Computed values

[vdW-DF3-opt2] Os1 S36 W17 [Amm2]: volumetric mass density = 7.69 g/cm3, decomposition energy ΔEd (compound minus competing phases) = 41 meV/atom, electronic DOS g(EF) = 0.11 per eV per atom
[r²SCAN] NaAl(CO3)2 [R-3]: volumetric mass density = 2.92 g/cm3, decomposition energy ΔEd (compound minus competing phases) = -73 meV/atom, atomisation energy per atom = 5.76 eV atom⁻¹
[r²SCAN+rVV10] amorphous Ge0.4Te0.36Se0.24 (remark: a learned potential made the glass): specific mass = 5.10 g/cm3
[r²SCAN] 1T-zirconium disulfide [P-3m1]: volumetric mass density = 3.58 g/cm3, decomposition energy ΔEd (compound minus competing phases) = -62 meV/atom, atomisation energy per atom = 5.66 eV atom⁻¹; vs measured: density = 3.87 g/cm³ (hexagonal), cohesive energy = 5.98 eV per atom (heats of formation)
[r²SCAN+rVV10] Cd1 Cs1 Rb1 Sn1 Te4 [Fdd2]: volumetric mass density = 4.85 g/cm3, decomposition energy ΔEd (compound minus competing phases) = 37 meV/atom, atomisation energy per atom = 2.83 eV atom⁻¹
[GGA-PBEsol] Gd1 P2 Sc1 [R-3m]: volumetric mass density = 5.404 g/cm3, mean nearest-neighbour (NN) spacing = 2.698 Å, unit-cell edge length a = 3.862 Å, lattice constant c = 18.85 Å, mean Gd-site bond distance (CN = 6) = 2.791 Å
[r²SCAN] BaZnAsF [P4/nmm]: volumetric mass density = 5.75 g/cm3, decomposition energy ΔEd (compound minus competing phases) = -25 meV/atom, atomisation energy per atom = 3.93 eV atom⁻¹
[r²SCAN] Co2 N3 Ti3 [I4/mmm]: volumetric mass density = 6.28 g/cm3, decomposition energy ΔEd (compound minus competing phases) = 66 meV/atom, atomisation energy per atom = 6.13 eV atom⁻¹, electronic DOS g(EF) = 0.35 per eV per atom
[r²SCAN+rVV10] amorphous Zn0.8Al0.15In0.05Ox (remark: a learned potential made the glass): specific mass = 5.22 g/cm3
[r²SCAN+rVV10] Mg3 O5 Se1 [P-1]: volumetric mass density = 4.07 g/cm3, decomposition energy ΔEd (compound minus competing phases) = 71 meV/atom, atomisation energy per atom = 4.78 eV atom⁻¹
[r²SCAN] Sr10Pd [C2/m]: volumetric mass density = 2.83 g/cm3
[r²SCAN+rVV10] amorphous Bi0.6Zr0.4O1.7 (remark: a learned potential made the glass): gravimetric density = 7.411 g/cm3, elastic modulus (E) = 67.506 GPa, mean cationic coordination number ⟨CN⟩ = 5.595, bond length averaged over all bonds = 2.211 Å, per-atom formation energy = -2.335 eV atom⁻¹